First-principles data

Compound & Space group & Method & Result \\
\hline
N$_{2}$NaNp & C2/m, #12 & r2SCAN meta-GGA & second-order elastic constant C$_{46}$ -11.4 GPa \\
BaCa$_{2}$O$_{5}$Rh & Immm, #71 & r2SCAN meta-GGA & second-order elastic constant C$_{44}$ 71.3 GPa; second-order elastic constant C$_{55}$ 76.2 GPa; second-order elastic constant C$_{66}$ 43.1 GPa \\
InAl2N3 & Cmc21 & r2SCAN meta-GGA & second-order elastic constant C$_{11}$ 343 GPa; second-order elastic constant C$_{12}$ 127 GPa; second-order elastic constant C$_{13}$ 102 GPa; second-order elastic constant C$_{22}$ 335 GPa; second-order elastic constant C$_{23}$ 103 GPa; second-order elastic constant C$_{33}$ 334 GPa \\
MnZn$_{7}$ & Fm$\bar{3}$m, #225 & r2SCAN meta-GGA & second-order elastic constant C$_{11}$ 138 GPa; second-order elastic constant C$_{12}$ 68.1 GPa; second-order elastic constant C$_{44}$ 46.7 GPa \\
AgS2O6F2 & P21/c & r2SCAN meta-GGA & second-order elastic constant C$_{11}$ 22.1 GPa; second-order elastic constant C$_{12}$ 15.4 GPa; second-order elastic constant C$_{13}$ 13.7 GPa; second-order elastic constant C$_{22}$ 22.6 GPa; second-order elastic constant C$_{23}$ 15.9 GPa; second-order elastic constant C$_{33}$ 25.4 GPa \\
W3MoTe4Se4 & P3m1 & r2SCAN+rVV10 and r2SCAN & second-order elastic constant C$_{11}$ 168 GPa; second-order elastic constant C$_{12}$ 34.7 GPa; second-order elastic constant C$_{13}$ 11.3 GPa; second-order elastic constant C$_{33}$ 46.4 GPa; second-order elastic constant C$_{44}$ 17.0 GPa; second-order elastic constant C$_{14}$ 0.0 GPa \\
BaAs2O6 & C2/c & r2SCAN meta-GGA & second-order elastic constant C$_{11}$ 115 GPa; second-order elastic constant C$_{12}$ 46.5 GPa; second-order elastic constant C$_{13}$ 45.3 GPa; second-order elastic constant C$_{22}$ 148 GPa; second-order elastic constant C$_{23}$ 37.8 GPa; second-order elastic constant C$_{33}$ 129 GPa \\
MgO$_{6}$PtSr$_{3}$ & R$\bar{3}$c, #167 & r2SCAN meta-GGA & second-order elastic constant C$_{11}$ 207 GPa; second-order elastic constant C$_{12}$ 78.0 GPa; second-order elastic constant C$_{13}$ 62.7 GPa; second-order elastic constant C$_{33}$ 254 GPa; second-order elastic constant C$_{44}$ 61.3 GPa; second-order elastic constant C$_{14}$ 7.6 GPa \\
AlCo$_{2}$ScY & Imm2, #44 & r2SCAN meta-GGA & second-order elastic constant C$_{11}$ 149 GPa; second-order elastic constant C$_{12}$ 80.4 GPa; second-order elastic constant C$_{13}$ 80.3 GPa; second-order elastic constant C$_{22}$ 176 GPa; second-order elastic constant C$_{23}$ 54.4 GPa; second-order elastic constant C$_{33}$ 113 GPa \\
InNbF6 & R-3 & r2SCAN meta-GGA & second-order elastic constant C$_{15}$ -2.8 GPa \\
Y3CuAl5 & P-62m & r2SCAN meta-GGA & second-order elastic constant C$_{11}$ 142 GPa; second-order elastic constant C$_{12}$ 48.8 GPa; second-order elastic constant C$_{13}$ 56.8 GPa; second-order elastic constant C$_{33}$ 137 GPa; second-order elastic constant C$_{44}$ 87.6 GPa \\
BHf$_{5}$N$_{4}$ & I4/m, #87 & r2SCAN meta-GGA & second-order elastic constant C$_{16}$ 20.6 GPa \\
GeLu$_{2}$O$_{5}$ & P2$_{1}$/c, #14 & r2SCAN meta-GGA & second-order elastic constant C$_{46}$ 0.7 GPa \\
ordered Sr$_{2.5}$Ca$_{0.5}$AlO$_{4}$F & Fmm2, #42 & r2SCAN meta-GGA & second-order elastic constant C$_{44}$ 69.8 GPa; second-order elastic constant C$_{55}$ 51.1 GPa; second-order elastic constant C$_{66}$ 75.7 GPa \\
Rb4PtSi2O7 & P-1 & r2SCAN meta-GGA & second-order elastic constant C$_{45}$ -0.3 GPa; second-order elastic constant C$_{46}$ 1.6 GPa; second-order elastic constant C$_{56}$ 0.4 GPa \\
N$_{12}$P$_{6}$SZn$_{4}$ & I$\bar{4}$3m, #217 & r2SCAN meta-GGA & second-order elastic constant C$_{11}$ 256 GPa; second-order elastic constant C$_{12}$ 120 GPa; second-order elastic constant C$_{44}$ 104 GPa \\
Ba$_{3}$Mn$_{2}$O$_{9}$Ta & C2/m, #12 & r2SCAN+U & second-order elastic constant C$_{44}$ 95.3 GPa; second-order elastic constant C$_{55}$ 91.0 GPa; second-order elastic constant C$_{66}$ 105 GPa; second-order elastic constant C$_{15}$ 40.5 GPa; second-order elastic constant C$_{25}$ -7.0 GPa; second-order elastic constant C$_{35}$ 21.3 GPa \\
Ag$_{3}$O$_{8}$PtRh$_{3}$ & C2/m, #12 & r2SCAN meta-GGA & second-order elastic constant C$_{11}$ 221 GPa; second-order elastic constant C$_{12}$ 85.8 GPa; second-order elastic constant C$_{13}$ 90.5 GPa; second-order elastic constant C$_{22}$ 224 GPa; second-order elastic constant C$_{23}$ 90.9 GPa; second-order elastic constant C$_{33}$ 256 GPa \\
Co$_{4}$CuFeSe$_{8}$ & F$\bar{4}$3m, #216 & r2SCAN meta-GGA & second-order elastic constant C$_{11}$ 151 GPa; second-order elastic constant C$_{12}$ 66.8 GPa; second-order elastic constant C$_{44}$ 48.7 GPa \\
Ag2TeO3 & P21/c & r2SCAN meta-GGA & second-order elastic constant C$_{46}$ 0.3 GPa \\
C$_{2}$H$_{4}$CdIN$_{5}$ & P2$_{1}$/c, #14 & r2SCAN+rVV10 & second-order elastic constant C$_{44}$ 12.6 GPa; second-order elastic constant C$_{55}$ 4.5 GPa; second-order elastic constant C$_{66}$ 11.5 GPa; second-order elastic constant C$_{15}$ -0.1 GPa; second-order elastic constant C$_{25}$ -1.7 GPa; second-order elastic constant C$_{35}$ -0.6 GPa \\
Au$_{8}$Ge & I4/mmm, #139 & r2SCAN meta-GGA & second-order elastic constant C$_{11}$ 148 GPa; second-order elastic constant C$_{12}$ 132 GPa; second-order elastic constant C$_{13}$ 137 GPa; second-order elastic constant C$_{33}$ 148 GPa; second-order elastic constant C$_{44}$ 17.7 GPa; second-order elastic constant C$_{66}$ 6.8 GPa \\
Ag$_{2}$GeSrTe$_{4}$ & I222, #23 & r2SCAN+rVV10 & second-order elastic constant C$_{11}$ 82.6 GPa; second-order elastic constant C$_{12}$ 34.8 GPa; second-order elastic constant C$_{13}$ 26.4 GPa; second-order elastic constant C$_{22}$ 37.5 GPa; second-order elastic constant C$_{23}$ 23.7 GPa; second-order elastic constant C$_{33}$ 39.9 GPa \\
ordered VW$_{1.5}$Mo$_{1.5}$ & Immm, #71 & r2SCAN meta-GGA & second-order elastic constant C$_{11}$ 480 GPa; second-order elastic constant C$_{12}$ 176 GPa; second-order elastic constant C$_{13}$ 167 GPa; second-order elastic constant C$_{22}$ 416 GPa; second-order elastic constant C$_{23}$ 223 GPa; second-order elastic constant C$_{33}$ 412 GPa \\